Computed values

Crystal	Symmetry	Functional	Directionally averaged hole effective mass (harmonic mean) [m_e]	measured
wurtzite CdSe	P63mc	DFT-LDA	0.131	hole mass 0.6 m_e (density-of-states)